crystal; symmetry; system; functional; result
Ti5IrGa2; I4/mmm; -; r2SCAN; "logarithmic derivative of the magnetic moment with respect to volume 6.30; modulus of hydrostatic compression 149 GPa"
SrAg2NpBr8; P-1; -; r2SCAN+rVV10; atomic volume 31.7 Å3/atom
MgSc2Te4; Ama2; -; PBEsol; incompressibility 18 GPa
HfPt2; -; (101) film, about 13 Å thick ({301} on the underlying tetragonal axes), with Ni for the outermost Pt; optB88-vdW; electronic DOS in a window of about ±0.2 eV centered on the Fermi energy 0.505 states/eV per atom